Calculations on electron carriers in MgO₃Zn₂ (Cc) with HSE06+SOC yield a Seebeck coefficient at 600 K (doping 1e+18 per cm³) of -429 μV/K, a Seebeck coefficient at 600 K (doping 1e+19 per cm³) of -236 μV/K and a Seebeck coefficient at 600 K (doping 1e+20 per cm³) of -83 μV/K. With PBEsol, we obtain for Mg₈SSeTe₆ (Pm) a lowest optical phonon at the zone centre (negative if imaginary) of 38.17 cm⁻¹. With r2SCAN+rVV10, we obtain for In₃PS₃ (Pmn2₁) (remark: without LO-TO splitting) a top optical phonon of 378 cm⁻¹. With PBEsol+U, we obtain for AsMgO₆Rh (P3̄1c) a static permittivity of 50.1. With r²SCAN, we obtain for In₂La₈Sn (Immm) a mean Bader basin volume (La) of 30.9 Å³, a mean Bader basin volume (In) of 42.1 Å³ and a mean Bader basin volume (Sn) of 40.9 Å³. With r2SCAN+rVV10, we obtain for AgSbTe (Pnma) (temperature: 300) a share of the heat-carrying phonons' scattering that is by four-phonon collisions at 300 K by the Boltzmann equation in r2SCAN of 28.7 % and a free path beyond which half of the heat is carried at 300 K by the Boltzmann equation in r2SCAN of 14.4 nm. Calculations on AuBi₄In₃ (I4̄2m) with HSE06 yield a bulk modulus of 39 GPa. With r2SCAN+U, we obtain for CrLaO₆RaTi (F4̄3m) an energy above hull of 64 meV/atom, a density of 7.44 g/cm³ and a formation energy with spin-orbit coupling of -3.181 eV/atom. With r²SCAN, we obtain for ScTi4N5 (C2/m) a resistivity at 300 K of a square wire 8 nm wide in r2SCAN of 30.5 μΩ cm. Calculations on Cs3La2DyTe6 (C2/m) with r2SCAN+rVV10 (remark: 4f levels left out) yield an energy above hull of 5 meV/atom, a density of 5.36 g/cm³ and a formation energy with spin-orbit coupling of -1.710 eV/atom. Calculations on Ca3Te2Se (Immm) with HSE06 yield a calculated band gap of 2.32 eV. With AM05, we obtain for Hf2NiSi2 (C2/m) (+2.4% biaxial strain in the (001) plane) a density of states within about 0.2 eV of the Fermi level of 0.475 states/eV per atom. With r²SCAN, we obtain for CuFeO₃SSr₂ (P4/nmm) a Neel temperature of 418 K, a mean field temperature of 994 K, a Curie Weiss temperature of -1060 K, a magnon bandwidth of 107 meV and a fastest magnon speed of 45 km/s. With r²SCAN, we obtain for GaInO₄Zn (Cmcm) (T = 600 K) a median free path (heat carriers) of 34 nm, a median speed (heat carriers) of 3.2 km/s and a median lifetime (heat carriers) of 9.4 ps. Calculations on the (12-35) surface of Na6LiSc14As7S14 (R-3) with r2SCAN+rVV10 yield a surface energy of 0.83 J/m². Calculations on Co₂NiV (P4/mmm) with r²SCAN yield a site moments (V) of -1.05 μB, a site moments (Co) of 1.12 μB and a site moments (Ni) of 0.08 μB.